crystal, symmetry, case, method, Seebeck coefficient with 10¹⁹ holes per cm³ at 900 K from the bands alone [μV/K], conductivity mass with 10¹⁹ holes per cm³ at 900 K [mₑ], complexity factor with 10¹⁹ holes per cm³ at 900 K, peak power factor with holes at 900 K for 10 fs [μW/(cm K²)], peak power factor with holes at 900 K for 10 fs along the best axis [μW/(cm K²)], ratio of the best axis's peak power factor with holes at 900 K to the worst axis's at that doping
Cd2Sn2AsP3, C2, "temperature: 900, bands: hse06, doping: 19", "Boltzmann transport at a constant relaxation time (r2SCAN's bands fitted to HSE06's, with spin-orbit coupling)", 460, 0.56, 3.1, 62.9, 66.6, 1.1
orthorhombic Sn2TeS, "Pmn21, orthorhombic", "temperature: 900, bands: hse06, doping: 19", "Boltzmann transport at a constant relaxation time (r2SCAN's bands fitted to HSE06's, with spin-orbit coupling)", 353, 0.30, 2.4, 23.5, 47.7, 71.0
orthorhombic MgGaO(BO3), "Pnma, orthorhombic", "temperature: 900, bands: hse06, doping: 19", "Boltzmann transport at a constant relaxation time (r2SCAN's bands fitted to HSE06's, with spin-orbit coupling)", 575, 4.10, 0.6, 19.5, 34.0, 13.7